First-principles data

[r²SCAN+rVV10] I-4 Ni3P(110) on I41/amd HfSiO4(100): shortest interatomic distance across the interface = 1.94 Å, interfacial dipole energy = 0.10 eV
[r²SCAN+rVV10] orthorhombic ScAlO3 (100) on a trigonal SiO2 (01-11) substrate: shortest interatomic distance across the interface = 1.60 Å
[r²SCAN+rVV10] Fm-3m VN(100) on Cm AlGa3N4(010) [wurtzite (11-20)]: shortest interatomic distance across the interface = 1.94 Å, interfacial dipole energy = -0.68 eV
[r²SCAN+rVV10] body-centered cubic Na (110) on an orthorhombic InGaN2 (110) [wurtzite (10-10)] substrate: shortest interatomic distance across the interface = 2.43 Å, interfacial dipole energy = -1.13 eV
[r²SCAN+rVV10] B2 TbZn (100) on a SiO2 (001) [P41212] substrate: shortest interatomic distance across the interface = 2.17 Å, interfacial dipole energy = -2.51 eV
[r²SCAN+rVV10] tetragonal ZnGeAs2 (100) on a tetragonal InGaAs2 (001) [zincblende (100)] substrate, coincidence cell 3: shortest interatomic distance across the interface = 2.43 Å
[r²SCAN+rVV10] tetragonal Mo3B2 (201) on an orthorhombic Ag2SeO4 (011) substrate: shortest interatomic distance across the interface = 1.97 Å, interfacial dipole energy = -0.347 eV
[r²SCAN+rVV10] tetragonal NbP (001) on a tetragonal AlInP2 (100) [zincblende (110)] substrate: shortest interatomic distance across the interface = 2.52 Å
[r²SCAN+rVV10] NaCl-type LuN (100) on a rhombohedral Ga3PO7 (11-20) substrate: shortest interatomic distance across the interface = 1.87 Å
[r²SCAN+rVV10] cubic LaMg (110) on a tetragonal Bi2O2Te (103) substrate: shortest interatomic distance across the interface = 2.00 Å
[r²SCAN+rVV10] Fm-3m Th(110) on F-43m ZnTe(110): shortest interatomic distance across the interface = 2.98 Å, interfacial dipole energy = -1.14 eV
[r²SCAN+rVV10] cubic MgAl2O4 (100) on a cubic RbF (100) substrate: shortest interatomic distance across the interface = 1.77 Å
[r²SCAN+rVV10] B2 NdZn (110) on a tetragonal ZnF2 (100) substrate: shortest interatomic distance across the interface = 2.26 Å, interfacial dipole energy = -1.38 eV
[r²SCAN+rVV10] P63/mmc NiAs(10-10) on Pca21 HfO2(110): shortest interatomic distance across the interface = 1.91 Å, interfacial dipole energy = 1.94 eV
[r²SCAN+rVV10] tetragonal FePt (001) on a tetragonal CdZnTe2 (001) [zincblende (100)] substrate: shortest interatomic distance across the interface = 2.49 Å, interfacial dipole energy = -0.586 eV
[r²SCAN+rVV10] cubic HoTl (100) on a trigonal Tm2O2S (01-11) substrate: shortest interatomic distance across the interface = 2.17 Å, interfacial dipole energy = 0.67 eV
[r²SCAN+rVV10] hexagonal AuSn (10-11) on a scheelite ZrGeO4 (112) substrate: shortest interatomic distance across the interface = 2.09 Å, interfacial dipole energy = -1.06 eV
[r²SCAN+rVV10] Pm-3m HoMg(110) on P3121 Te(10-10): shortest interatomic distance across the interface = 2.71 Å, interfacial dipole energy = -0.94 eV
[r²SCAN+rVV10] tetragonal CuMnAs (100) on a rhombohedral Bi2Te2Se (0001) substrate: shortest interatomic distance across the interface = 2.59 Å, interfacial dipole energy = -0.560 eV
[r²SCAN+rVV10] rhombohedral PtTe (0001) on a rhombohedral Ga2O3 (0001) substrate: shortest interatomic distance across the interface = 2.91 Å, interfacial dipole energy = -0.79 eV
[r²SCAN+rVV10] monoclinic Pd7Se2 (001) on a CrVO4-type InVO4 (011) substrate: shortest interatomic distance across the interface = 2.14 Å, interfacial dipole energy = -0.88 eV
[r²SCAN+rVV10] tetragonal NbAs (001) on a tetragonal TaAs (001) substrate, coincidence cell 2: shortest interatomic distance across the interface = 2.79 Å
[r²SCAN+rVV10] rhombohedral MoB2 (10-14) on a tetragonal BaTe3 (100) substrate: shortest interatomic distance across the interface = 2.29 Å, interfacial dipole energy = -0.423 eV
[r²SCAN+rVV10] face-centered cubic Ag (100) on an orthorhombic LaYO3 (100) substrate: shortest interatomic distance across the interface = 2.34 Å, interfacial dipole energy = 1.16 eV